Calculated properties

1. rhombohedral Ba2Ni3Pd12Ag2 (No. 166): r²SCAN maximum local moment m_max 1.10 μ_B, saturation magnetic polarisation Js 0.17 T, unsigned degree of spin polarisation at EF 51 %, min(E_non-FM) − EFM 38 meV per magnetic atom
2. rhombohedral LuCuO2 (No. 166), temperature: 300: Boltzmann equation in r2SCAN isotropic average of the lattice thermal conductivity at room temperature at the r2SCAN level 20.7 W/(m K)
3. rhombohedral SrBiO3 (No. 148): r2SCAN+U formation energy per atom -2.06 eV per atom
4. triclinic Ba4Bi4O11 (No. 2): r²SCAN total magnetic moment per atom 0.00 μB/atom